crystal & space group & method & remark & result \\
\hline
ordered Cd$_{0.4}$Hg$_{0.4}$Zn$_{0.2}$Se & I$\bar{4}$m2, no. 119 & PET-OMAD-S (machine-learned potential) & - & conventional cell volume 543.4 Å³; number of atoms in the cell 20; volume per atom 27.17 Å³ \\
TaWSe2Te2 & P-6m2 & r²SCAN+rVV10 & - & unit cell volume 142.8 Å³; number of atoms in the cell 6 \\
AgFe3Se5 & P1 & hybrid DFT (HSE06) & - & volume of the unit cell (Z = 1) 224.6 Å³ \\
Ta-Mo-Ni compound TaMoNi$_{6}$ & Pmm2, no. 25 & DFT (r2SCAN) & - & volume of the unit cell 94.08 Å³; number of atoms in the cell 8 \\
francium rubidium bismuth hydride (Fr$_{2}$RbBiH$_{6}$) & Fm$\bar{3}$m, no. 225 & hybrid DFT (HSE06) & - & unit-cell volume 996.3 Å³; number of atoms in the cell 40 \\
magnesium zinc aluminum nitride (Mg$_{3}$Zn$_{3}$Al$_{4}$N$_{8}$) & C2, no. 5 & DFT (r2SCAN) & - & unit cell volume 401.5 Å³; number of formula units Z 2 \\
ordered Mg$_{0.5}$Cd$_{0.25}$Hg$_{0.25}$Se & Cm, no. 8 & hybrid DFT (HSE06) & - & unit cell volume (16 atoms) 443.8 Å³; volume per atom 27.74 Å³ \\
YTiMoIr2 & I-4m2 & r²SCAN+D3(BJ)-ATM & - & unit-cell volume (Z = 2) 190.9 Å³ \\
CsLiTeO$_{3}$ & R3m, no. 160 & r²SCAN+rVV10 & - & unit cell volume (hexagonal axes, 18 atoms) 381.1 Å³ \\
radium protactinium sulfide (RaPa$_{2}$S$_{6}$) & P$\bar{3}$1m, no. 162 & r²SCAN+rVV10 & - & volume of the conventional unit cell 278.7 Å³; number of atoms in the cell 9 \\
Ba$_{3}$CaOCl$_{6}$ & P6$_{3}$mc, no. 186 & r²SCAN+rVV10 & - & cell volume 609.2 Å³; number of atoms in the cell 22 \\
magnesium cadmium oxide (MgCdO$_{2}$) & P4/nmm, no. 129 & DFT (LDA) & - & unit cell volume 90.01 Å³; number of formula units Z 2 \\
SrMgCo2Ge2 & P-3m1 & DFT (r2SCAN) & - & volume of the unit cell 110.5 Å³; number of formula units Z 1 \\
Pb2MnZnO2SeS & P3m1 & DFT-PBEsol & - & conventional cell volume 319.4 Å³; number of atoms in the cell 16 \\
NbW2CN2 & C2 & PET-OMAD-S (machine-learned potential) & - & unit cell volume (Z = 2) 124.1 Å³; volume per atom 10.34 Å³ \\
RbHfON & Pbca, no. 61 & r²SCAN+rVV10 & - & unit cell volume 1261 Å³; number of atoms in the cell 64 \\
Ba$_{7}$BiCu$_{4}$Ir$_{4}$O$_{24}$ & P4$_{2}$, no. 77 & r²SCAN+U & - & unit-cell volume (80 atoms) 1070 Å³; volume per atom 13.37 Å³ \\
NiSbO$_{2}$ & C222$_{1}$, no. 20 & DFT (r2SCAN) & - & cell volume 218.1 Å³; number of formula units Z 4 \\
Hf-Ni-Ga compound HfNiGa & P$\bar{6}$2m, no. 189 & DFT (r2SCAN) & - & volume of the conventional unit cell (9 atoms) 136.4 Å³; volume per atom 15.16 Å³ \\
Rh2Sn3 & P63/mmc & DFT (r2SCAN) & - & cell volume V 204.2 Å³; number of atoms in the cell 10 \\
K$_{3}$Ag$_{3}$SbAs & R3m, no. 160 & DFT (r2SCAN) & - & unit cell volume (hexagonal axes) 706.3 Å³; number of atoms in the cell 24 \\
Ca-Zn compound CaZn & Pm$\bar{3}$m, no. 221 & DFT-PBEsol & - & volume of the unit cell (2 atoms) 47.11 Å³ \\
YLiOS & P3m1, no. 156 & MACE-MPA-0 (machine-learned potential) & - & unit cell volume 72.49 Å³; number of atoms in the cell 4 \\
strontium silver telluride (SrAg$_{2}$Te$_{2}$) & P$\bar{3}$m1, no. 164 & SCAN & - & cell volume V 144.5 Å³; number of formula units Z 1 \\
K3SmSb2 & Ibam & r²SCAN+rVV10 & - & unit cell volume (Z = 4) 1026 Å³ \\
NdNi2SbO6 & R3 & r²SCAN+U+rVV10 & - & volume of the unit cell (hexagonal axes) 351.6 Å³; number of atoms in the cell 30; volume per atom 11.72 Å³ \\
Ti-Ta-Nb compound TiTa$_{2}$Nb$_{2}$ & C2/m, no. 12 & PET-OMAD-S (machine-learned potential) & - & unit cell volume 173.5 Å³; number of formula units Z 2 \\
CaScMg4Cu4 & P-1 & PET-OMat-S (machine-learned potential) & - & conventional cell volume 200.5 Å³; number of atoms in the cell 10 \\
strontium palladium oxide (SrPd$_{2}$O$_{6}$) & P$\bar{3}$1m, no. 162 & TM & - & unit cell volume 124.9 Å³; number of atoms in the cell 9 \\
Li2Mg3ZrO6 & C2/m & hybrid DFT (HSE06) & - & unit-cell volume 232.8 Å³; number of formula units Z 2 \\
BaAgAu2Zn & I-4m2 & HSE12s+SOC & - & unit cell volume (10 atoms) 241.2 Å³ \\
CaMnO3 & Pnma & MACE-MPA-0 (machine-learned potential) & not the ground state & conventional cell volume 218.7 Å³; number of atoms in the cell 20 \\